Simulation summary

ClMnO<sub>2</sub>Sr (Cmcm, orthorhombic)
functional: r2SCAN+U
calculated least direct gap: 3.56 eV

Na3Tl2NiO6 (C2/m)
functional: DFT-HSE06
calculated least direct gap: 2.20 eV
calculated band gap with spin-orbit coupling: 2.11 eV

Fe<sub>2</sub>NiO<sub>8</sub>P<sub>2</sub> (P2<sub>1</sub>/c, monoclinic)
functional: r2SCAN+U
calculated least direct gap: 2.79 eV

IO<sub>5</sub>Rb<sub>3</sub> (Cmcm, orthorhombic)
functional: DFT-HSE06
calculated least direct gap: 3.91 eV
calculated band gap with spin-orbit coupling: 3.91 eV
calculated least direct gap with spin-orbit coupling: 3.91 eV